DFT results

## glassy O63.64Zr18.18Al18.18, Nb_{Al} defect, mean value for the sites sampled
HSE results
remark: this method missed its lab check; a learned potential made the glass
vertical level above valence band (charge +2 to +1): 4.46 eV
vertical level below conduction band (charge +2 to +1): 0.81 eV
vertical level above valence band (charge +1 to +2): 2.11 eV
vertical level below conduction band (charge +1 to +2): 3.16 eV
vertical level above valence band (charge +1 to 0): 4.99 eV
vertical level below conduction band (charge +1 to 0): 0.17 eV